When the Y6Bi5Te (010) surface (space group C2/m) (19.8-Å-thick slab) is calculated with DFT-PBEsol, the E_surf is 1.09 J m-2.
We ran hybrid DFT (HSE06) on Sr4Ru4O11 (space group P1) and found that its theoretical E_g is 0.15 eV.